r2SCAN predicts that Ca2Ir2Sn (space group No. 71) has a real dielectric function ε1(633 nm) of -0.10 and an imaginary part of the relative permittivity at 633 nm of 18.
r2SCAN+rVV10 gives In4SnSe7 (space group Pc) a 44 component of the elastic stiffness tensor in Voigt notation of 10.2 GPa, a 55 component of the elastic stiffness tensor in Voigt notation of 7.6 GPa, a 66 component of the elastic stiffness tensor in Voigt notation of 7.5 GPa, a 15 component of the elastic stiffness tensor in Voigt notation of -1.5 GPa, a 25 component of the elastic stiffness tensor in Voigt notation of -0.3 GPa and a 35 component of the elastic stiffness tensor in Voigt notation of -2.7 GPa.